{"formula": "NbTl3Te4", "sg": "I-43m", "xc": "r²SCAN+rVV10", "unit cell volume [Å³]": 569.0, "number of atoms in the cell": 16, "volume per atom [Å³]": 35.56}
{"formula": "NaLaZr2O6", "sg": "Fm-3m", "xc": "MACE-MPA-0+D3(BJ) (machine-learned potential)", "cell volume V (Z = 4) [Å³]": 565.7}
{"formula": "MoTaS2Se2", "sg": "P3m1", "xc": "LDA", "volume of the conventional unit cell [Å³]": 113.3, "number of formula units Z": 1}
{"formula": "Zn2Cu10Y", "sg": "Fmmm", "xc": "r²SCAN", "unit cell volume [Å³]": 687.4, "number of formula units Z": 4}
{"formula": "Ti3Nb2B4C4", "sg": "R-3m", "xc": "GGA-PBEsol", "cell volume (hexagonal axes) [Å³]": 369.7, "number of atoms in the cell": 39}
{"formula": "AlRhNi2", "sg": "P4/mmm", "xc": "HISS", "remark": "doubtful: it relaxed to a cell whose proportions differ from the given one's by over 8%", "unit cell volume (Z = 1) [Å³]": 50.64}
{"formula": "MgScGaO4", "sg": "Imma", "xc": "GGA-PBEsol", "volume of the conventional unit cell (Z = 4) [Å³]": 313.0}
{"formula": "Pb2SeBr2", "sg": "R-3m", "xc": "r²SCAN+rVV10", "conventional cell volume (hexagonal axes, Z = 3) [Å³]": 489.8}
{"formula": "ZrTi2", "sg": "I4/mmm", "xc": "GGA-PBE", "unit cell volume [Å³]": 116.0, "number of atoms in the cell": 6}
{"formula": "ZrSc2Ba3O9", "sg": "P-3m1", "xc": "r²SCAN", "unit cell volume [Å³]": 220.6, "number of formula units Z": 1, "volume per atom [Å³]": 14.71}
{"formula": "C18H10Cl2", "sg": "P-1", "xc": "rVV10", "conventional cell volume [Å³]": 616.6, "number of atoms in the cell": 60}
{"formula": "TaMg5O6", "sg": "C2/m", "xc": "BLYP", "remark": "doubtful: a missing or small moment may come from starting with too little spin, or none", "unit cell volume [Å³]": 250.9, "number of formula units Z": 2}